DFT results

Task: estimate the r2SCAN meta-GGA result for MnRhGa2 (space group P4/mmm).
Answer: mean Bader charge on manganese atoms 0.57 e, mean Bader charge on rhodium atoms -0.88 e and mean Bader charge on gallium atoms 0.16 e

Q: What does r2SCAN meta-GGA give for CoPtZn2 (space group Fm-3m)?
A: The optical absorption per unit volume of a small spherical particle in water between 400 and 700 nm is 20 μm²/μm³ and the optical absorption per unit volume of a small spherical particle in water between 700 and 1350 nm is 3.6 μm²/μm³.

Q: What does r2SCAN50 give for Ca4SnN4 (space group P-1) (on the lattice of Ca4TiN4)?
A: The calculated VBM–CBM gap is 4.76 eV.

Task: estimate the DFT (PBEsol) result for LaAgMo2O8 (space group I-4).
Answer: softest optical mode frequency at q = 0 (negative if unstable) 72.08 1/cm, relative permittivity εr (electronic contribution, averaged over directions) 5.049, static refractive index n(0) averaged over directions 2.247 and birefringence (ne − no) -0.039

Q: What does r2SCAN with HSE06 band edges give for Te on Zn's site in Ca3Zn3Te2O12 (space group Ia-3d) (remark: further charges may be stable)?
A: The no. of unpaired e⁻ (charge +4) is 0.00, the no. of unpaired e⁻ (charge +2) is 0.00, the no. of unpaired e⁻ (charge +1) is 1 and the no. of unpaired e⁻ (charge 0) is 0.00.

Q: What does r2SCAN with HSE06 band edges give for a potassium atom occupying a barium lattice site (K_Ba) in BaY2O4 (space group Pnma) (in the growth that favours it most)?
A: The formation energy at the VBM for charge state +1 is 0.91 eV, the formation energy at the VBM for charge state 0 is 1.19 eV and the formation energy at the VBM for charge state -1 is 1.94 eV.

Task: estimate the r2SCAN+D3(BJ) result for LuHBr2 (space group P6_3/mmc).
Answer: calculated VBM–CBM gap 4.02 eV

Q: What does r2SCAN meta-GGA give for the Ca/diamond(111) contact?
A: The interface energy E_int is 2.76 J/m².